Compound, Space group, System, Theory, Remark, Result
RbAuPuS3, Cmcm, -, r2SCAN+rVV10, -, electron density-of-states effective mass 5.7 m0; Nc at room temperature 3.4e+20 cm⁻³; energy distance to the next-lowest conduction band with the same spin orientation 0.00 eV; mh* 1.7 m0; valence-band density-of-states effective mass 2.7 m0; NV (300 K) 1.1e+20 cm⁻³
NdNiGe2, Cmcm, -, r²SCAN, -, electric field gradient (EFG) Vzz at nickel nuclei 0.97 ×10²¹ V/m²; EFG asymmetry parameter η at the Ni site 0.69; modulus of the nickel nuclear quadrupole coupling e²Qq/h 3.81 MHz; highest NQR transition frequency for Ni 2.05 MHz
Cs2MgPbTe4, I-42m, -, GGA-PBEsol, without LO-TO splitting, ω_max(Γ) 233 cm^-1
PbZn4Se2Te3, C2/m, under 1.5 GPa, r²SCAN, -, electronic DOS in a window of about ±0.2 eV centered on the Fermi energy 0.121 states/eV per atom
C8H12O2, P21, -, r2SCAN+rVV10, -, shear modulus 6.1 GPa; Young's modulus E 15.7 GPa; Poisson's ratio 0.30; mass density 1.32 g/cm^3; K 12.1 GPa; AU 4.5
BaPdPtGa2, P4/nmm, -, r²SCAN, -, width of the energy range where the principal components of Re ε differ in sign 0.00 eV; average interband contribution to Im(ε) in the 800–2500 nm range 36
NiZnGa, Pmmm, -, GGA-PBEsol, -, lowest optical phonon frequency at Γ (imaginary shown as negative) 103.2 cm^-1
Sr2Ni3Zn2, C2/m, -, r²SCAN, -, C44 28.8 GPa; C55 14.5 GPa; C66 22.3 GPa; C15 -4.1 GPa; C25 6.9 GPa; C35 -3.1 GPa
Gd2NiPtO6, P21/c, -, r2SCAN+U, -, ΔHf -2.4 eV per atom
In3AlSb4, I-42m, -, r2SCAN + SOC, "The undoped crystal's own electrons and holes change the coefficient by 10 μV/K or more up to 10¹⁸ per cm³ at 600 K and up to 10¹⁹ at 900 K, and the second set's often at heavier doping and lower temperature too. Those values, of which some even have their sign reversed, hang on the gap, and on giving electrons and holes the same relaxation time. r2SCAN usually makes a gap too narrow. HSE06 gives these bands a gap of 0.64 eV", intrinsic Saa(300 K) -521 uV/K; intrinsic Saa(600 K) -259 uV/K; intrinsic Saa(900 K) -205 uV/K; undoped c-axis Seebeck coefficient at room temperature -502 uV/K; undoped c-axis Seebeck coefficient at 600 K -243 uV/K; undoped c-axis Seebeck coefficient at 900 K -174 uV/K
NiGeTaO6, P42nm, -, r²SCAN, -, Curie point 29 K; T_ord (mean field) 38 K; Curie–Weiss temperature 38 K; spin-wave bandwidth 37 meV; spin stiffness D 109 meV Å²; exchange stiffness 0.47 pJ/m
TaRuNiZn, F-43m, -, LDA, -, theoretical band gap 0.0 eV
ScSnNbO6, P42nm, -, r²SCAN, -, "root mean square atomic displacement (Sc, ∥ c, 298 K) 0.059 angstrom; Sc RMS displacement ⊥ c at 298 K 0.073 angstrom; root mean square atomic displacement (Sn, ∥ c, 298 K) 0.052 angstrom; Sn RMS displacement ⊥ c at 298 K 0.061 angstrom; root mean square atomic displacement (Nb, ∥ c, 298 K) 0.053 angstrom; Nb RMS displacement ⊥ c at 298 K 0.065 angstrom"
BaGeP2, I-42d, 300 K, r2SCAN+rVV10, -, median mean free path of heat carriers 23 nm; median velocity of the phonons responsible for heat conduction 2.3 km s⁻¹; κ-weighted median phonon relaxation time 10 ps
Mn3FeSi4, R3, -, r²SCAN, -, total magnetic moment per atom 0.9 Bohr magnetons per atom
Cu2Cr3HfS8, Pmna, -, r²SCAN, -, mean Cu Bader volume 13.5 Å3; mean Cr Bader volume 9.6 Å3; mean Hf Bader volume 12.0 Å3; mean S Bader volume 22.7 Å3